Calculated properties

With DFT-r2SCAN, we obtain for BaPtZn₂P [I4mm, #107] a real permittivity ε′ at 633 nm of 5.0 and an ε″(633 nm) of 11. Calculations on La2ScRh3Ge4 [P-4m2] with DFT-r2SCAN yield a real permittivity ε′ at 633 nm of -2.0 and an ε″(633 nm) of 13. Calculations on HfNbSi₂As₂ [P4mm, #99] with DFT-r2SCAN yield a real permittivity ε′ at 633 nm of 16 and an ε″(633 nm) of 15. With DFT-r2SCAN, we obtain for In₄Sn [C2/m, #12] a real permittivity ε′ at 633 nm of -42 and an ε″(633 nm) of 19. With DFT-r2SCAN, we obtain for Ca₄SnSb [P4/mmm, #123] a real permittivity ε′ at 633 nm of 10 and an ε″(633 nm) of 4.3. With DFT-r2SCAN, we obtain for TbSnGe [Cmcm, #63] a real permittivity ε′ at 633 nm of -1.7 and an ε″(633 nm) of 18. Calculations on YIrAl2 [Cmcm] with DFT-r2SCAN yield a real permittivity ε′ at 633 nm of -2.1 and an ε″(633 nm) of 19. Calculations on HfFe₂P₂ [I4/mmm, #139] with DFT-r2SCAN yield a real permittivity ε′ at 633 nm of 2.4 and an ε″(633 nm) of 14. With r²SCAN+rVV10, we obtain for La₆Sb₂PSe₃ [C2/m, #12] a real permittivity ε′ at 633 nm of 7.2 and an ε″(633 nm) of 3.7. With DFT-r2SCAN, we obtain for Mg₆In₅Bi [Cmmm, #65] a real permittivity ε′ at 633 nm of -23 and an ε″(633 nm) of 21. With DFT-r2SCAN, we obtain for Ba₂Ru₂As₂N [C2/m, #12] a real permittivity ε′ at 633 nm of 1.6 and an ε″(633 nm) of 12. Calculations on YScTeS [R3m, #160] with DFT-r2SCAN yield a real permittivity ε′ at 633 nm of 1.9 and an ε″(633 nm) of 12.